DFT results

Lu2C3N6 (space group R-3c) by SevenNet-l3i5 (machine-learned potential) => volume of the unit cell (hexagonal axes, 66 atoms) 1013 Å³
Sc2InAlGaN5 (space group Cm) by GGA-PBE => volume of the conventional unit cell (20 atoms) 219.8 Å³
AlB2-type YB2 by r²SCAN+D4 => unit cell volume 36.09 Å³, number of atoms in the cell 3
CrRh7Se36Cl24 (space group P1) by r²SCAN+rVV10 => unit cell volume (68 atoms) 1765 Å³
Ga7InP8 (space group P3m1) by GFN1-xTB (tight binding) => cell volume V (16 atoms) 364.7 Å³
Ca3MgC6 (space group Pm) by HISS => volume of the unit cell 157.7 Å³, number of formula units Z 1
In2AlGaSe6 (space group P1) by PET-MAD-S 1.6 (machine-learned potential) => unit cell volume 274.7 Å³, number of atoms in the cell 10, volume per atom 27.47 Å³
cubic ZrO2 (space group Fm-3m) by HSE => volume of the unit cell 130.3 Å³, number of formula units Z 4
ZrPdSi (space group Pnma) by r²SCAN => volume of the conventional unit cell 196.9 Å³, number of atoms in the cell 12
AuCuBr6 (space group R-3) by GGA-PBEsol => conventional cell volume (hexagonal axes) 622.0 Å³, number of formula units Z 3, volume per atom 25.92 Å³
Ti4NH (space group I41md) by r²SCAN => volume of the unit cell 297.6 Å³, number of formula units Z 4, volume per atom 12.40 Å³
ScAlSb2 (space group R3m) by PET-OMat-S (machine-learned potential) => volume of the conventional unit cell (hexagonal axes, 12 atoms) 397.5 Å³